Simulation summary

MnPt3 (P63/mmc, #194) by r2SCAN → cell volume V 120.4 Å³, number of formula units Z 2
In2Ga3N3As2 (R3m, #160) by MACE-MPA-0 (machine-learned potential) → cell volume V (hexagonal axes) 533.5 Å³, number of formula units Z 3